{"compound": "Ga₃Fe", "space_group": "P4₂/mnm", "method": "optB86b-vdW", "calculated minimum direct energy gap [eV]": 0.67}
{"compound": "TaNi6Al", "space_group": "P4/mmm", "method": "r2SCAN", "V_zz at the Ta nucleus [×10²¹ V/m²]": 3.51, "Ta-site field-gradient asymmetry parameter": 0.00, "absolute value of the nuclear quadrupole coupling constant of tantalum [MHz]": 269, "highest-frequency Ta NQR line [MHz]": 57.7, "V_zz at the Al nucleus [×10²¹ V/m²]": -0.02}
{"compound": "InAgAu₄", "space_group": "C2/m", "method": "HSE06", "cell volume per atom [Å³/atom]": 18.2}
{"compound": "Al₂Zn₃S₅Se", "space_group": "R3", "system": "-1% biaxial strain in the (0001) plane", "method": "PBEsol", "softest optical mode frequency at q = 0 (negative if unstable) [cm-1]": 74.43, "direction-averaged optical dielectric constant": 5.803, "orientationally averaged refractive index in the long-wavelength limit": 2.409, "birefringence n_∥ − n_⊥ relative to the optic axis": 0.037}
{"compound": "GaRh₃Ca₂", "space_group": "R-3m", "method": "r2SCAN", "C11 [GPa]": 195, "C12 [GPa]": 81.9, "C13 [GPa]": 77.9, "C33 [GPa]": 203, "C44 [GPa]": 37.9, "C14 [GPa]": 8.9}
{"compound": "LuO₂H₂Cl", "space_group": "Pnma", "method": "r²SCAN+rVV10 shifted to the HSE06 gap", "direct absorption onset at α = 1 μm⁻¹ [eV]": 6.98, "calculated absorption onset relative to the band gap [eV]": 0.57, "direct absorption onset at α = 10 μm⁻¹ [eV]": 7.36, "direct contribution to the absorption coefficient at 589 nm [per μm]": 0.00, "theoretical maximum power conversion efficiency of a 0.5 μm thick solar cell from direct absorption [%]": 0.0}
{"compound": "AlRu₂Y₃", "space_group": "P4/mmm", "system": "on the lattice of Y3Ru2In", "method": "r2SCAN", "bulk elastic modulus [GPa]": 77}
{"compound": "AgNi₃Ti₈", "space_group": "P4/mmm", "method": "r2SCAN", "net magnetization [μ_B/atom]": 0.00}
{"compound": "SnFeCu₆S₈", "space_group": "F-43m", "method": "r²SCAN + spin-orbit coupling", "orbital contribution to the Cu magnetic moment with spins oriented along the a axis [Bohr magnetons]": 0.017, "orbital contribution to the Fe magnetic moment with spins oriented along the a axis [Bohr magnetons]": 0.032}
{"compound": "AuLu on top of a-SiO₂", "method": "r²SCAN with HSE06 band edges", "remark": "a learned potential made the glass; doubtful", "barrier height Φ_Bp [eV]": 5.604}
{"compound": "Rh₇Sr₃Si₂", "space_group": "R-3m", "method": "r2SCAN", "bulk elastic modulus [GPa]": 117}
{"compound": "Sr₂GeTe₂S₂", "space_group": "P2₁/m", "system": "mobile holes (h⁺)", "method": "r²SCAN + spin-orbit coupling", "remark": "The undoped crystal's own electrons and holes change the coefficient by 10 μV/K or more up to 10¹⁸ per cm³ at 600 K and up to 10¹⁹ at 900 K, and the second set's often at heavier doping and lower temperature too. Those values hang on the gap, and on giving electrons and holes the same relaxation time. r2SCAN usually makes a gap too narrow. HSE06 gives these bands a gap of 0.99 eV", "thermopower at 300 K for a doping level of 1e+18 cm⁻³ [μV K⁻¹]": 408, "thermopower at 300 K for a doping level of 1e+19 cm⁻³ [μV K⁻¹]": 218, "thermopower at 300 K for a doping level of 1e+20 cm⁻³ [μV K⁻¹]": 78}
{"compound": "C₂₈H₂₆N₄O₈", "space_group": "P-1", "method": "r²SCAN+rVV10", "distance to the convex hull [meV per atom]": 187, "crystal binding energy relative to isolated atoms [eV per atom]": 5.11, "mass density [g/cc]": 1.56}
{"compound": "Co₂Y₂Se₅", "space_group": "C2/m", "method": "r²SCAN+rVV10", "cell volume per atom [Å³/atom]": 25.4}
{"compound": "ScSr₂TlO₅", "space_group": "Ima2", "method": "r²SCAN shifted to the HSE06 gap", "n (E ∥ a, λ = 589 nm)": 2.22, "refractive index at 589 nm for light polarized along b": 2.06, "refractive index for 589 nm light polarised parallel to the c-axis": 2.05}
{"compound": "RbTe4", "space_group": "P21/c", "method": "HSE06", "calculated minimum direct energy gap [eV]": 0.95, "calculated band gap with SOC [eV]": 0.81}